DFT results

formula & space group & method & unit cell volume (Z = 4) [Å³] & volume per atom [Å³] \\
\hline
SiO2 & I41/amd & GGA-PBEsol & 103.8 & 8.651 \\